Calculated properties

Within DFT-LDA, Ti5FeSb6 [P-3m1] is found to have a spin-spiral rotation angle per unit length (generalized Bloch theorem) of 0 ° per nm.